Within r2SCAN+rVV10, Cd₂Ba₂As₃ (C2/m) is found to have a u_rms(Ba) along a at 298 K of 0.103 Å, a u_rms(Ba) along b at 298 K of 0.100 Å, a u_rms of Ba along c at 298 K of 0.096 Å, a u_rms(Cd) along a at 298 K of 0.114 Å, a u_rms(Cd) along b at 298 K of 0.107 Å and a u_rms of Cd along c at 298 K of 0.113 Å. francisite-type ErCu₃O₈Se₂Cl was studied in DFT (r2SCAN), where its u_rms(Se) along a at 298 K equals 0.084 Å, its u_rms(Se) along b at 298 K equals 0.081 Å, its u_rms of Se along c at 298 K equals 0.078 Å, its u_rms(Cl) along a at 298 K equals 0.239 Å, its u_rms(Cl) along b at 298 K equals 0.194 Å and its u_rms of Cl along c at 298 K equals 0.131 Å. V₃Ga₂O₈ (C2/c) was studied in r2SCAN+U, where its u_rms(O) along a at 298 K equals 0.072 Å, its u_rms(O) along b at 298 K equals 0.076 Å and its u_rms of O along c at 298 K equals 0.072 Å. Within DFT (r2SCAN), phase II caesium nitrate is found to have a u_rms of Cs along c at 298 K of 0.158 Å, a 298 K rms displacement ⟨u_⊥c²⟩^(1/2) of cesium atoms of 0.160 Å, a u_rms of N along c at 298 K of 0.148 Å, a 298 K rms displacement ⟨u_⊥c²⟩^(1/2) of nitrogen atoms of 0.148 Å, a u_rms of O along c at 298 K of 0.198 Å and a 298 K rms displacement ⟨u_⊥c²⟩^(1/2) of oxygen atoms of 0.202 Å.